Simulation summary

Crystal	Symmetry	System	Functional	Remark	Result
MgAl<sub>2</sub>TiO<sub>6</sub>	#164	-	rigid-ion Morse (force field)	-	mean atomic volume 10.2 Å³/atom
YZrAg<sub>6</sub>	#25	-	DFT-r2SCAN	-	imaginary part of the interband dielectric function at 0.5 eV 81; imaginary part of the interband dielectric function at 0.75 eV 48; imaginary part of the interband dielectric function at 1 eV 30; imaginary part of the interband dielectric function at 1.25 eV 19; imaginary part of the interband dielectric function at 1.5 eV 17; imaginary part of the interband dielectric function at 2 eV 16
LiTaO3	Pnma	O vacancy, site 4c at 0.39 0.25 0.69	r²SCAN with HSE06 band edges	further charges may be stable	emission linewidth at 300 K for hole capture by the +1 charge state 0.63 eV
tau-Hf<sub>2</sub>Ni<sub>21</sub>B<sub>6</sub>	-	-	DFT-r2SCAN	-	mean Bader charge on hafnium atoms 1.70 e; mean Bader charge on nickel atoms -0.08 e; mean Bader charge on boron atoms -0.29 e
PtBe<sub>4</sub>Al	#216	-	DFT-r2SCAN	-	mean atomic volume 9.9 Å³/atom
Ni<sub>3</sub>C	#182	-	DFT-HSE06	-	mean density of states in a window of roughly ±0.4 eV centred on E<sub>F</sub> 0.391 states/eV per atom
Cs<sub>2</sub>RbAg<sub>3</sub>Bi<sub>2</sub>	#166	-	r²SCAN+rVV10	-	energy separation ΔE to the next valence band 0.10 eV
Ag6Al	R-3	neutral Ag-on-Al antisite, 28-atom cell, Al-rich	DFT-PBEsol	-	E<sub>f</sub> 0.52 eV
amorphous O<sub>0.6667</sub>Hf<sub>0.1667</sub>Si<sub>0.1667</sub>	-	substitutional Ca on the Hf site	DFT-HSE06	this method missed its lab check; a learned potential made the glass; only 3 of 6 sites gave a value	1σ site-to-site variation in the vertical trap level above E<sub>V</sub>, charge state change -2 to -1 0.05 eV
Bi<sub>2</sub>NiMnO<sub>6</sub>	#15	-	r²SCAN+U	-	rms displacement of Bi along the a axis at 298 K 0.079 angstrom; u<sub>rms</sub>(Bi) along b at 298 K 0.077 angstrom; r.m.s. amplitude of thermal vibration of Bi along the c-axis at T = 298 K 0.079 angstrom; rms displacement of Ni along the a axis at 298 K 0.066 angstrom; u<sub>rms</sub>(Ni) along b at 298 K 0.069 angstrom; r.m.s. amplitude of thermal vibration of Ni along the c-axis at T = 298 K 0.066 angstrom
SrSc<sub>2</sub>TiO<sub>6</sub>	#31	substitutional Na on the Sr site, 1 in every 4 substituted	DFT-HSE06	-	substitution energy E<sub>sub</sub> 4.34 eV
CaAu<sub>2</sub>F<sub>8</sub>	#58	-	DFT-r2SCAN	-	computed minimum direct band gap with spin-orbit coupling 2.86 eV
La<sub>6</sub>Sb<sub>3</sub>Se<sub>2</sub>S	#12	-	r²SCAN+rVV10	-	46 component of the elastic stiffness tensor in Voigt notation -11.1 GPa
CsO<sub>4</sub>Br	#216	at the lattice parameters of CsO<sub>4</sub>Cl	DFT-r2SCAN	-	computed electronic band gap 3.85 eV
Pd<sub>2</sub>Pt<sub>3</sub>B<sub>2</sub>	#12	-	DFT-r2SCAN	-	Pd 4d electron count per atom (filled states) 9.2; E<sub>F</sub>-referenced center of mass of the occupied Pd 4d partial DOS -3.19 eV; Pt 5d electron count per atom (filled states) 8.9; E<sub>F</sub>-referenced center of mass of the occupied Pt 5d partial DOS -3.91 eV; B 2p electron count per atom (filled states) 2.4; E<sub>F</sub>-referenced center of mass of the occupied B 2p partial DOS -5.57 eV
Hf<sub>2</sub>WPd	#123	-	DFT-r2SCAN	-	DOS at the Fermi level 0.62 per eV per atom
ScNb<sub>3</sub>Ru<sub>4</sub>	#47	-	DFT-r2SCAN	-	imaginary part of the interband dielectric function at 0.5 eV 71; imaginary part of the interband dielectric function at 0.75 eV 40; imaginary part of the interband dielectric function at 1 eV 32; imaginary part of the interband dielectric function at 1.25 eV 27; imaginary part of the interband dielectric function at 1.5 eV 24; imaginary part of the interband dielectric function at 2 eV 29
Li4RaBi2	R-3m	-	r²SCAN+rVV10	-	m<sub>e</sub>* (∥ ab) 0.44 m_0; electron effective mass along c 0.26 m_0
BPS<sub>4</sub>	#23	S vacancy defect, in the growth environment that most promotes this defect	r²SCAN+rVV10 with HSE06 band edges	further charges may be stable	defect formation enthalpy with the Fermi energy at midgap 1.31 eV
BaAgAuGeS4	C2	-	r²SCAN+rVV10	-	heat capacity per unit mass at constant volume and 298 K 0.286 J/g·K
PbHgO3	R-3	-	DFT-HSE06	-	computed minimum direct band gap 0.07 eV; computed band gap with SOC 0.00 eV
In<sub>3</sub>Ga<sub>2</sub>As<sub>4</sub>Sb	#160	(0001)-plane biaxial strain: +1%	DFT-PBEsol	-	lowest optical-branch frequency at the BZ center (negative for an imaginary mode) 27.92 1/cm
chalcopyrite MgSiAs<sub>2</sub>	-	-	DFT-r2SCAN	-	hole polaron coupling constant α 0.23; electron Fröhlich coupling constant 0.24
KNaInAlF<sub>6</sub>	#216	-	DFT-HSE06	-	computed electronic band gap 5.18 eV